{"compound": "Au5Mg4Y", "space_group": "#123", "method": "r2SCAN", "R(450 nm) [%]": 76, "R(550 nm) [%]": 77, "R(633 nm) [%]": 74, "R(650 nm) [%]": 74}
{"compound": "NbRu6Al5", "space_group": "Cmmm", "method": "r2SCAN", "R(450 nm) [%]": 46, "R(550 nm) [%]": 39, "R(633 nm) [%]": 34, "R(650 nm) [%]": 34}
{"compound": "Zn4MgTh", "space_group": "#191", "method": "r2SCAN", "R(450 nm) [%]": 60, "R(550 nm) [%]": 61, "R(633 nm) [%]": 60, "R(650 nm) [%]": 60}
{"compound": "NbBS", "space_group": "#164", "method": "r2SCAN+rVV10", "R(450 nm) [%]": 41, "R(550 nm) [%]": 43, "R(633 nm) [%]": 40, "R(650 nm) [%]": 39}
{"compound": "Be8RhTa3", "space_group": "#156", "method": "r2SCAN", "R(450 nm) [%]": 53, "R(550 nm) [%]": 55, "R(633 nm) [%]": 57, "R(650 nm) [%]": 59}
{"compound": "GaCuIrFe", "space_group": "#216", "method": "r2SCAN", "R(450 nm) [%]": 47, "R(550 nm) [%]": 46, "R(633 nm) [%]": 53, "R(650 nm) [%]": 53}
{"compound": "Bi2Ga3In8", "space_group": "#12", "method": "r2SCAN", "R(450 nm) [%]": 82, "R(550 nm) [%]": 82, "R(633 nm) [%]": 82, "R(650 nm) [%]": 82}
{"compound": "SrMg6In6", "space_group": "Immm", "method": "r2SCAN", "R(450 nm) [%]": 77, "R(550 nm) [%]": 76, "R(633 nm) [%]": 75, "R(650 nm) [%]": 74}